First-principles data

crystal  space group  theory  result
hexagonal Ta$_4$Nb$_3$  P6/mmm, no. 191  PET-OMat-S (machine-learned potential)  cell volume V 131.1 Å³; number of formula units Z 1
Ag2SnSTe2  P3m1  MACE-MPA-0 (machine-learned potential)  volume of the conventional unit cell (6 atoms) 149.4 Å³; volume per atom 24.90 Å³